With r2SCAN+rVV10, we obtain for Ba3LaY2Te6 (space group C2/m) a resistivity times mean free path along worst axis of 28.3 ×10⁻¹⁶ Ω m².
Calculations on monoclinic PtNb4 (space group C2/m, monoclinic) with r²SCAN yield a resistivity times mean free path along worst axis of 11.0 ×10⁻¹⁶ Ω m².
With r²SCAN, we obtain for orthorhombic Pt3CoMn (space group Cmcm, orthorhombic) a resistivity times mean free path along worst axis of 37.7 ×10⁻¹⁶ Ω m².
With r²SCAN, we obtain for orthorhombic Co4Hf3Ge2Si2 (space group Immm, orthorhombic) a resistivity times mean free path along worst axis of 64.1 ×10⁻¹⁶ Ω m² and a spin polarisation of current of 26 %.